Calculated properties

formula & space group & method & remark & result \\
\hline
Mg$_2$Fe$_3$Sn intermetallic & R-3m & DFT (r2SCAN) & - & unit cell volume (hexagonal axes, 18 atoms) 297.0 Å³ \\
Nb & Cccm & DFT (r2SCAN) & - & conventional cell volume 222.0 Å³; number of atoms in the cell 12 \\
Sr2InPO6 & Fm-3m & DFT-PBEsol & - & unit cell volume 456.6 Å³; number of formula units Z 4 \\
titanium vanadium carbide TiVC & I-42d & MACE-MPA-0 (machine-learned potential) & - & unit cell volume 287.2 Å³; number of atoms in the cell 24 \\
Sn$_2$CSi & P-6m2 & r²SCAN+SOC & - & cell volume V 172.2 Å³; number of atoms in the cell 8 \\
GeSiCSn & P3m1 & PET-OMAD-S (machine-learned potential) & - & cell volume (4 atoms) 73.25 Å³; volume per atom 18.31 Å³ \\
MoCrMnAl intermetallic & F-43m & SevenNet-0 (machine-learned potential) & - & cell volume V 212.6 Å³; number of atoms in the cell 16 \\
w-BN & P6$_3$mc & PET-MAD-S 1.6+D3(BJ) (machine-learned potential) & - & unit cell volume 23.38 Å³; number of atoms in the cell 4 \\
Sn$_2$Pb$_2$SSe$_2$Te & Pmm2 & PET-MAD-S 1.6 (machine-learned potential) & - & conventional cell volume 241.4 Å³; number of formula units Z 1 \\
thallium molybdenum bromide TlMoBr$_4$ & P2$_1$/c & DFT (r2SCAN) & - & unit cell volume (Z = 4) 758.6 Å³ \\
Sr3ScBi3 & C2/m & r²SCAN+rVV10 & - & conventional cell volume 1083 Å³; number of formula units Z 4 \\
yttrium niobium oxide YNbO$_4$ & Cmmm & DFT-PBE & - & volume of the conventional unit cell 160.7 Å³; number of formula units Z 2 \\
NaSbSeTe & R3m & DFT-PBEsol & - & volume of the conventional unit cell (hexagonal axes) 341.2 Å³; number of atoms in the cell 12 \\
Ca4SO3 & Pm-3m & DFT-PBEsol & - & unit-cell volume 128.9 Å³; number of atoms in the cell 8; volume per atom 16.12 Å³ \\
In2GaSb3 & C2/m & DFT (r2SCAN) & doubtful: it relaxed to a cell whose proportions differ from the given one's by over 8% & unit cell volume 653.7 Å³; number of formula units Z 4 \\
rubidium tungsten sulfide Rb$_3$WS$_4$ & I-43m & r²SCAN+SOC & - & volume of the unit cell (Z = 2) 514.0 Å³ \\
BeZnSe2 & I-42d & DFT (r2SCAN) & - & volume of the unit cell (Z = 4) 316.2 Å³ \\
KNaCl2 & R-3m & r²SCAN+rVV10 & - & unit cell volume (hexagonal axes) 308.3 Å³; number of atoms in the cell 12 \\
hafnium silicide HfSi$_2$ & I4/mmm & PET-OMAD-S (machine-learned potential) & - & unit cell volume 94.55 Å³; number of formula units Z 2; volume per atom 15.76 Å³ \\
strontium manganese phosphide SrMn$_2$P$_2$ & P-3m1 & DFT-PBEsol & - & unit-cell volume (5 atoms) 86.92 Å³; volume per atom 17.38 Å³ \\
Al$_7$AsSb$_6$ & I-4m2 & MS0 & - & volume of the unit cell 805.0 Å³; number of atoms in the cell 28 \\
ilmenite-type MnGeO$_3$ & - & r²SCAN+U & - & unit-cell volume (hexagonal axes) 314.1 Å³; number of atoms in the cell 30 \\
W$_4$PoTe$_{11}$O$_{48}$ & P-1 & r²SCANh & - & unit cell volume 752.6 Å³; number of formula units Z 1 \\
Mo3SnS7Se & P3m1 & GFN1-xTB (tight binding) & doubtful: it relaxed to a cell whose proportions differ from the given one's by over 8% & conventional cell volume (12 atoms) 212.6 Å³; volume per atom 17.71 Å³ \\